Task: estimate the HSE result for cubic Gd3YO6 in Ia-3, no. 206.
Answer: calculated least direct gap 5.32 eV and calculated band gap with spin-orbit coupling 5.25 eV

Task: estimate the r²SCAN result for orthorhombic SrCa4Rh in Immm, no. 71.
Answer: formation energy -0.17 eV per atom

Q: What does HSE give for a random solid solution of CuxAg1−xGaS2 (x = 0.625) in I-42d, no. 122?
A: The calculated band gap is 2.08 eV.

Q: What does r²SCAN give for monoclinic K3CrRh2Se6 in C2/m, no. 12?
A: The distance to the next valence band of its spin is 0.01 eV.